SrRh2Sn2 (I4/mmm) by r2SCAN meta-GGA => number of 4d electrons per rhodium atom in filled states 8.5, DOS-weighted average of E − EF over occupied Rh 4d states -2.51 eV, number of 5s electrons per tin atom in filled states 1.5, DOS-weighted average of E − EF over occupied Sn 5s states -7.88 eV, number of 5p electrons per tin atom in filled states 2.9, DOS-weighted average of E − EF over occupied Sn 5p states -3.06 eV
Na5FeO4 (Pbca) by r2SCAN+U => number of 3d electrons per iron atom in filled states 5.8, barycentre of the filled part of the Fe 3d band referenced to the valence band edge Ev -4.65 eV, number of 2p electrons per oxygen atom in filled states 5.3, barycentre of the filled part of the O 2p band referenced to the valence band edge Ev -1.68 eV
BaPt2Sn2 (C2/m) by r2SCAN meta-GGA => electronic density of states at the Fermi level N(EF) 0.35 per eV per atom
CaNiIr2Al4 (R-3m) by r2SCAN meta-GGA => electronic density of states at the Fermi level N(EF) 0.36 per eV per atom
SrLa2ZrO6 (R3) by mBEEF => enthalpy of formation -3.64 eV atom⁻¹
Na2CuAuO4 (P2/m) by r2SCAN+U => shear modulus 32 GPa, Young modulus 84 GPa
Ca3YZr2N6 (C2/m), (010) surface plane, 5.0 Å film by HSE06 hybrid DFT => theoretical VBM–CBM gap 0.00 eV
Rh2O3(II)-type Fe2O3, (100) surface plane, 3.4 Å film by MACE-MPA-0 (machine-learned potential) => surface energy γ 0.83 J m-2; vs experiment: Fe2O3 (R-3c): mean surface energy = 1.35 J/m² (300 K)
La2AgCd3 (P-6m2), at 1.5 GPa by DFT (PBEsol) (remark: without LO-TO splitting) => ω_max(Γ) 146 cm⁻¹
LiZnAsO4 (I-4) by DFT (PBEsol) => lowest zone-center optical phonon frequency (negative if imaginary) 158.7 cm⁻¹, mean electronic dielectric constant ε∞ 3.066, long-wavelength index of refraction (isotropic average) 1.751, refractive index difference ne − no 0.044
cubic PbSe (100) on a cubic antiperovskite Ca3PN (100) substrate by r2SCAN+rVV10 => work of separation (WoS) 1.01 J m-2, d_min (film–substrate) 2.18 Å
BaSnP2 (I-42d) by r2SCAN+rVV10 => average volume per atom 28.7 Å³/atom
columbite TiO2, +1.2% uniaxial strain along [010] by DFT (PBEsol) => lowest zone-center optical phonon frequency (negative if imaginary) 144.6 cm⁻¹, mean electronic dielectric constant ε∞ 7.400, long-wavelength index of refraction (isotropic average) 2.720; vs experiment: unstrained TiO2 (anatase, I41/amd): refractive index = 2.6 (at 589 nm, natural mineral); unstrained TiO2 (rutile, P42/mnm): electronic permittivity = 7.3 (square of refractive index)
CoCrF7 (I-4) by r2SCAN+U+rVV10 => shear modulus 32 GPa, Young modulus 79 GPa
Ag2HgTiS4 (Pmn21) by HSE06 hybrid DFT => theoretical VBM–CBM gap 1.91 eV
CuAlS2 (P-4m2), (001) surface, ending in half a plane of Cu over S, from the bulk band edges by r2SCAN meta-GGA => E_vac − E_VBM 4.77 eV